Calculations on rhombohedral CsTl2InCl6 (R-3, No. 148) with r²SCAN+rVV10 yield a ⟨q_Bader⟩(Cs) of 0.87 e, a ⟨q_Bader⟩(Tl) of 0.76 e, a ⟨q_Bader⟩(In) of 1.75 e and a ⟨q_Bader⟩(Cl) of -0.69 e.
Calculations on orthorhombic LaRhGa2 (Cmmm, No. 65) with r2SCAN yield a ⟨q_Bader⟩(La) of 1.54 e, a ⟨q_Bader⟩(Rh) of -1.08 e and a ⟨q_Bader⟩(Ga) of -0.23 e.
With r2SCAN, we obtain for trigonal RbBaGaF6 (P-31c, No. 163) a ⟨q_Bader⟩(Rb) of 0.91 e, a ⟨q_Bader⟩(Ba) of 1.76 e, a ⟨q_Bader⟩(Ga) of 2.19 e and a ⟨q_Bader⟩(F) of -0.81 e.
With r2SCAN, we obtain for orthorhombic Hg2GeO4 (Fddd, No. 70) a ⟨q_Bader⟩(Hg) of 1.10 e, a ⟨q_Bader⟩(Ge) of 2.44 e and a ⟨q_Bader⟩(O) of -1.16 e.
With r2SCAN, we obtain for cubic Yb3Rh4Ge13 (Pm-3n, No. 223) a ⟨q_Bader⟩(Yb) of 1.45 e, a ⟨q_Bader⟩(Rh) of -0.85 e and a ⟨q_Bader⟩(Ge) of -0.07 e.
With r2SCAN, we obtain for monoclinic LaZnIn4 (P21/m, No. 11) a ⟨q_Bader⟩(La) of 1.36 e, a ⟨q_Bader⟩(Zn) of -0.28 e and a ⟨q_Bader⟩(In) of -0.27 e.
Calculations on monoclinic SrInNbO5 (C2/c, No. 15) with r2SCAN yield a ⟨q_Bader⟩(Sr) of 1.67 e, a ⟨q_Bader⟩(In) of 1.88 e, a ⟨q_Bader⟩(Nb) of 2.92 e and a ⟨q_Bader⟩(O) of -1.29 e.
With r²SCAN+U, we obtain for Bi25MnO40 (C2) a ⟨q_Bader⟩(Bi) of 1.88 e, a ⟨q_Bader⟩(Mn) of 1.95 e and a ⟨q_Bader⟩(O) of -1.22 e.
With r2SCAN, we obtain for monoclinic TiPd2Au2 (P21/m, No. 11) a ⟨q_Bader⟩(Ti) of 1.61 e, a ⟨q_Bader⟩(Pd) of -0.36 e and a ⟨q_Bader⟩(Au) of -0.45 e.
With r2SCAN, we obtain for orthorhombic ordered Cs0.5K0.5C (Pnma, No. 62) a ⟨q_Bader⟩(Cs) of 0.80 e, a ⟨q_Bader⟩(K) of 0.81 e and a ⟨q_Bader⟩(C) of -0.80 e.
With r²SCAN+U, we obtain for tetragonal cupric oxide (I4/m, No. 87) a ⟨q_Bader⟩(Cu) of 1.15 e and a ⟨q_Bader⟩(O) of -1.15 e.
Calculations on triclinic C16H13BrN2O4S (P-1, No. 2) with r²SCAN+rVV10 yield a ⟨q_Bader⟩(C) of 0.36 e, a ⟨q_Bader⟩(H) of 0.11 e, a ⟨q_Bader⟩(O) of -1.19 e, a ⟨q_Bader⟩(N) of -1.31 e, a ⟨q_Bader⟩(S) of 0.33 e and a ⟨q_Bader⟩(Br) of -0.08 e.
With r²SCAN+rVV10, we obtain for orthorhombic La4BiNS2 (Cmcm, No. 63) a ⟨q_Bader⟩(La) of 1.62 e, a ⟨q_Bader⟩(Bi) of -1.69 e, a ⟨q_Bader⟩(N) of -1.70 e and a ⟨q_Bader⟩(S) of -1.54 e.
Calculations on triclinic C16H15BrN2S2 (P-1, No. 2) with r²SCAN+rVV10 yield a ⟨q_Bader⟩(C) of 0.10 e, a ⟨q_Bader⟩(H) of 0.04 e, a ⟨q_Bader⟩(N) of -1.28 e, a ⟨q_Bader⟩(S) of 0.19 e and a ⟨q_Bader⟩(Br) of 0.01 e.
Calculations on monoclinic MgMnBr4 (P2/m, No. 10) with r²SCAN+U+rVV10 yield a ⟨q_Bader⟩(Mg) of 1.71 e, a ⟨q_Bader⟩(Mn) of 1.35 e and a ⟨q_Bader⟩(Br) of -0.77 e.
With r2SCAN, we obtain for Ti2Ir3Al2 (R-3m) a ⟨q_Bader⟩(Ti) of 1.55 e, a ⟨q_Bader⟩(Ir) of -2.43 e and a ⟨q_Bader⟩(Al) of 2.10 e.